DFT results

| Compound | Space group | Theory | Computed absorption threshold measured from the band-gap energy [eV] | Direct absorption onset at α = 10 μm⁻¹ [eV] | Direct contribution to the absorption coefficient at 589 nm [per μm] | Ideal solar cell efficiency η (thickness L = 0.5 μm, direct absorption) [%] |
|---|---|---|---|---|---|---|
| La4N2S3 | C2/c | r²SCAN shifted to the HSE06 gap | 0.12 | 3.51 | 0.00 | 8.1 |